DFT results

Formula	Space group	Case	Method	Calculated lowest direct band-gap energy E_dir [eV]
Al2BP2As	P3m1	-0.5% biaxial strain in the (0001) plane	DFT-HSE06	2.145
Ca₂SrBaO₂S₂	#156	constrained to the BaSrCd₂O₂S₂ lattice	LC-ωPBE	9.784